First-principles data

NiScRhO5 (No. 9) by r²SCAN+U => magnetic moment 0.00 μB per formula unit
Zr2Nb2Cr5Mn3 (No. 194) by DFT (PBE) (remark: another spin order may be lower) => magnetic moment 2.86 μB per formula unit
Hg5Te4Se (I-4) by r²SCAN+rVV10 => magnetic moment 0.00 μB per formula unit
NaTlF4 (No. 141) by r2SCAN meta-GGA => magnetic moment 0.00 μB per formula unit
CsKNaUCl6 (No. 216) by PBEsol+U (remark: another spin order may be lower) => magnetic moment 3.0 μB per formula unit
Cu12Sb4S13 tetrahedrite by r2SCAN meta-GGA => magnetic moment 0.00 μB per formula unit
Ti2RuFe2IrZnGa (I212121) by DFT-LDA (remark: another spin order may be lower) => magnetic moment 1.55 μB per formula unit
BaSrRu2O6 (No. 44) by DFT (PBEsol) (remark: another spin order may be lower) => magnetic moment 3.34 μB per formula unit
Cu15RhB16Se16S16 (No. 1) by r²SCANh => magnetic moment 2.00 μB per formula unit
Y6FeO12 (R-3) by r2SCAN meta-GGA (remark: another spin order may be lower) => magnetic moment 4.00 μB per formula unit
AuGa (No. 62) by r2SCAN meta-GGA => magnetic moment 0.00 μB per formula unit
AgPt2S3 (No. 164) by r2SCAN meta-GGA => magnetic moment 0.00 μB per formula unit
Cu4PtO5 (No. 66) by r²SCAN+U+rVV10 => magnetic moment 0.00 μB per formula unit
Mo4O11 (Pc) by r²SCAN+U => magnetic moment 0.00 μB per formula unit
Dy2CuAu (No. 225) by WC (remark: another spin order may be lower) => magnetic moment 9.48 μB per formula unit
SrLaMo (No. 139) by r2SCAN meta-GGA => magnetic moment 0.19 μB per formula unit
CsBaTi5NbSb8 (Fmm2) by r²SCAN+rVV10 => magnetic moment 0.00 μB per formula unit
Ca2SCl2 (No. 164) by r²SCAN+rVV10 => magnetic moment 0.00 μB per formula unit
SiC2F5 (No. 12) by r²SCAN+rVV10 => magnetic moment 0.00 μB per formula unit
LaAgSe2 (No. 14) by r2SCAN meta-GGA => magnetic moment 0.00 μB per formula unit
hexagonal VSi2 by r²SCAN-L => magnetic moment 0.00 μB per formula unit
ScPt2Al (P63/mmc) by DFT (PBEsol) => magnetic moment 0.00 μB per formula unit
CoNi9Sb2 (P4/mmm) by r2SCAN meta-GGA => magnetic moment 3.94 μB per formula unit
GdPtP (No. 187) by r2SCAN meta-GGA => magnetic moment 7.2 μB per formula unit